First-principles data

BaCa2LaMnFeNb2O12 (space group Cc); r²SCAN; maximal altermagnetic spin-splitting energy: 0.33 eV; average altermagnetic spin splitting: 0.079 eV; energy of the lowest non-altermagnetic order relative to the lowest altermagnetic order: 16.8 meV per magnetic atom
CuBeO2 (space group P4_2/mmc); r2SCAN+U; maximal altermagnetic spin-splitting energy: 0.86 eV; average altermagnetic spin splitting: 0.238 eV; energy of the lowest non-altermagnetic order relative to the lowest altermagnetic order: 2.4 meV per magnetic atom